Simulation summary

According to PET-OMat-S (machine-learned potential), Ir [Im-3m] has a volume of the unit cell (2 atoms) of 30.15 Å³.
At the DFT-PBEsol level, Ba3 Cu4 La1 [No. 123] shows a volume of the unit cell (Z = 1) of 217.2 Å³.
At the r2SCAN+SOC level, Ga1 Sr1 Y1 [No. 139] shows a cell volume (12 atoms) of 386.4 Å³.
According to PBE+D3(BJ), K5CuSb2 [R-3m] has a unit cell volume (hexagonal axes) of 823.5 Å³ and a number of atoms in the cell of 24.
At the DFT-PBEsol level, C4 Mo3 Ti4 V1 [No. 160] shows a conventional cell volume (hexagonal axes, Z = 3) of 440.3 Å³.
At the SevenNet-0 (machine-learned potential) level, MgCu4Sn [F-43m] shows a unit cell volume of 353.3 Å³ and a number of formula units Z of 4.
At the DFT-r2SCAN level, Au1 In3 P2 Te2 [No. 115] shows a volume of the unit cell (Z = 1) of 234.9 Å³.
At the PET-OMAD-S (machine-learned potential) level, In1 Ti3 [No. 221] shows a volume of the conventional unit cell of 69.56 Å³, a number of atoms in the cell of 4 and a volume per atom of 17.39 Å³.
According to DFT-r2SCAN, Rh8Ni [I4/mmm] has a unit cell volume of 241.5 Å³, a number of atoms in the cell of 18 and a volume per atom of 13.41 Å³.
According to DFT-PBEsol, Ti3Pb [Cmcm] has a volume of the unit cell of 286.6 Å³, a number of formula units Z of 4 and a volume per atom of 17.91 Å³.
According to DFT-r2SCAN, As1 Fr1 H2 O4 [No. 43] has a conventional cell volume (64 atoms) of 1069 Å³.
At the DFT-r2SCAN level, Na3PrO3 [P63/mmc] shows a unit cell volume (Z = 2) of 233.2 Å³ and a volume per atom of 16.66 Å³.
At the rigid-ion Morse (force field) level, O4 Si1 Sn1 [No. 3] shows a cell volume V of 288.7 Å³, a number of formula units Z of 3 and a volume per atom of 16.04 Å³.
According to BEEF-vdW, Ba2 Co1 In1 [No. 160] has a volume of the conventional unit cell (hexagonal axes) of 484.9 Å³ and a number of formula units Z of 3.
At the r2SCAN+rVV10 level, Nb5 Se2 [No. 139] shows a conventional cell volume (14 atoms) of 264.0 Å³.
At the DFT-PBE level, LiCo2Se4 [P-3m1] shows a cell volume V (Z = 1) of 121.1 Å³ and a volume per atom of 17.30 Å³.
At the DFT-PBEsol level, Cd1 S4 Sr3 [No. 221] shows a volume of the conventional unit cell (8 atoms) of 200.3 Å³ and a volume per atom of 25.03 Å³.
At the DFT-PBEsol level, In2 N1 P1 [No. 160] shows a cell volume (hexagonal axes, 12 atoms) of 241.7 Å³ and a volume per atom of 20.14 Å³.
According to DFT-r2SCAN, Hf2Zr4Pt3AuNi2Al6 [Cm] has a volume of the conventional unit cell (Z = 2) of 617.3 Å³.
According to SevenNet-0 (machine-learned potential), B2 ScPt has a conventional cell volume of 36.19 Å³ and a number of atoms in the cell of 2.
At the r2SCAN+rVV10 level, Rb2 S1 Se2 [No. 36] shows a unit cell volume (Z = 4) of 649.6 Å³.
At the PET-OMat-S (machine-learned potential) level, TiPtGe [P42/mmc] shows a cell volume of 109.7 Å³ and a number of formula units Z of 2.
At the DFT-r2SCAN level, Y2O [Fddd] shows a volume of the conventional unit cell of 484.1 Å³ and a number of atoms in the cell of 24.
According to DFT-r2SCAN, Ag1 Cd1 Y10 [No. 47] has a cell volume V (12 atoms) of 367.5 Å³.
According to DFT-r2SCAN, Ta48Ge15Sb [P1] has a volume of the unit cell (64 atoms) of 1114 Å³ and a volume per atom of 17.40 Å³.
According to DFT-PBE, Al1 N2 Y1 [No. 141] has a cell volume V (Z = 4) of 192.6 Å³.
According to DFT-r2SCAN, Bi1 I1 O2 Sr1 [No. 63] has a volume of the conventional unit cell of 466.4 Å³ and a number of atoms in the cell of 20.
At the r2SCAN+U+rVV10 level, Rb3CuHg2Cl9 [C2/m] shows a cell volume V (30 atoms) of 807.3 Å³.
At the DFT (LDA) level, diamond-cubic Ge [Fd-3m] shows a conventional cell volume (8 atoms) of 178.6 Å³.
At the r2SCAN+rVV10 level, barite-type strontium sulfate shows a cell volume V of 302.2 Å³, a number of atoms in the cell of 24 and a volume per atom of 12.59 Å³.
According to PET-MAD-S 1.6 (machine-learned potential), Au8 In1 [No. 139] has a unit-cell volume (Z = 2) of 327.4 Å³.
According to DFT-HSE06, Cu3V2O8 [P-1] has a volume of the conventional unit cell (Z = 1) of 166.0 Å³ and a volume per atom of 12.77 Å³.